Simulation summary

Q: What does r²SCAN give for orthorhombic Cu2ZnSiS4 (CZSiS) (space group Pmn21, #31)?
A: The rms displacement along one axis at 298 K (Cu) is 0.115 Å, the rms displacement along one axis at 298 K (Zn) is 0.104 Å, the rms displacement along one axis at 298 K (Si) is 0.080 Å and the rms displacement along one axis at 298 K (S) is 0.087 Å.

Task: estimate the optB86b-vdW result for trigonal barium nickel lithium silicide Ba2NiLi3Si2 (space group P3m1, #156).
Answer: density of states within about 0.2 eV of the Fermi level 0.461 states/eV per atom

Q: What does r²SCAN give for trigonal calcium magnesium copper arsenide Ca3Mg2Cu2As4 (space group P-3m1, #164) (at 300 kelvin)?
A: The lattice thermal conductivity is 4.0 W/(m K), the isotopically pure lattice thermal conductivity is 4.0 W/(m K), the lattice thermal conductivity in 100 nm grains is 2.9 W/(m K), the lattice thermal diffusivity is 2.2 mm²/s, the isochoric heat capacity is 1.83 MJ/(m³ K) and the heat capacity weighted anharmonic linewidth percent of frequency is 1.2.

Q: What does r²SCAN+rVV10 with HSE06 band edges give for the ZnTe(110)/CdZnTe2(112) [zincblende (110)] interface (remark: not checked against measurements)?
A: The valence offset (film less substrate) is 0.00 eV and the conduction offset (film less substrate) is 0.51 eV.